DFT results

r2SCANh gives Sc4TaNb3(PO4)8(SO4)4 (P1) a magnetic moment per formula unit of 0.00 μB.
r2SCAN+rVV10 predicts that Ni3Al2Se6 (P-3m1) (remark: the magnetic order is undecided) has a magnetic moment per formula unit of 2.00 μB.
r2SCAN+rVV10 predicts that CdGa4Sb4Se (Imm2) has a magnetic moment per formula unit of 0.00 μB.
r2SCAN+rVV10 gives RbBiCl2F2 (Cmcm) a magnetic moment per formula unit of 0.00 μB.
r2SCAN gives AgMgF5 (P-1) a magnetic moment per formula unit of 0.00 μB.
r2SCAN predicts that UTi3Tc4 (Pmmm) has a magnetic moment per formula unit of 0.00 μB.
PBEsol gives NaErO2 (I41/amd) (remark: another spin order may be lower) a magnetic moment per formula unit of 3.0 μB.
LDA gives Ni12CdAl3 (P4/mmm) (remark: another spin order may be lower) a magnetic moment per formula unit of 2.29 μB.
r2SCAN+rVV10 gives InGeSe (R-3m) a magnetic moment per formula unit of 0.00 μB.
r2SCAN gives Ag16Hg8AuGe7S32 (P1) a magnetic moment per formula unit of 0.00 μB.
r2SCAN+U+rVV10 gives Fe2(OH)2F4·3H2O (C2) a magnetic moment per formula unit of 0.00 μB.
PBEsol gives RbIn2TiCl6 (R3) (remark: another spin order may be lower) a magnetic moment per formula unit of 1.0 μB.